Compound	Symmetry	System	Functional	Remark	Result
AsIn<sub>2</sub>LiTe<sub>2</sub>	#115	-	r²SCAN+rVV10	-	shear modulus 15 GPa; Young's modulus E 41 GPa
Ag<sub>2</sub>F<sub>6</sub>Pd	#136	-	r²SCAN with spin–orbit coupling	-	energy separation of the spin-split valence bands 0.00 meV; valence-band spin-splitting coefficient α 0.00 eV Å; conduction band spin-splitting energy 0.00 meV; linear spin-splitting coefficient of the conduction band 0.00 eV Å
ordered Zr<sub>0.5</sub>Ti<sub>0.5</sub>O<sub>2</sub>	#47	uniaxial ε_[010] = +2.4%, ε<sub>⊥</sub> = 0	LDA	doubtful	electron band mass 0.96 m_e
MoTa<sub>3</sub>W	#12	-	r²SCAN	-	shear modulus 79 GPa; Young's modulus E 213 GPa
RbK2CdF5	Immm	-	r²SCAN	-	electron band mass 0.56 m_e
manganese hexafluorotitanate	#2	-2% biaxial strain parallel to (010)	BLYP	-	maximum atom-resolved spin moment 4.502 Bohr magnetons
α-SnSe	Pnma	-	optB88-vdW	-	frequency of the lowest Γ-point optical mode (negative values denote imaginary frequencies) 17.62 cm⁻¹
P6<sub>3</sub>/mmc Ti<sub>2</sub>AlN(10-10)/F-43m aluminum antimonide (110) interface	-	-	r²SCAN+rVV10	-	smallest cross-interface atomic separation 2.56 Å; interface dipole potential -0.48 eV
Al<sub>2</sub>CuNb	#123	-	LDA	-	volume per atom 14.2 A^3/atom
CoNbNiRh	#47	-	r²SCAN	-	optical absorption per unit volume of a small spherical particle in water between 400 and 700 nm 6.4 μm²/μm³; optical absorption per unit volume of a small spherical particle in water between 700 and 1350 nm 1.8 μm²/μm³
Al<sub>4</sub>Cu<sub>5</sub>LiMg<sub>3</sub>Se<sub>16</sub>Zn<sub>4</sub>	#1	-	HSE	-	theoretical smallest direct band-gap energy E<sub>g</sub>,dir 1.92 eV
zinc oxide/Zn<sub>0.625</sub>Mg<sub>0.375</sub>O, coherently strained to (10−10)-oriented Al<sub>0.5625</sub>Ga<sub>0.4375</sub>N	-	-	HSE06 with spin–orbit coupling	-	CBO (Zn0.625Mg0.375O − ZnO) 0.461 eV; theoretical E<sub>g</sub>(ZnO) 2.49 eV; theoretical E<sub>g</sub>(Zn0.625Mg0.375O) 3.35 eV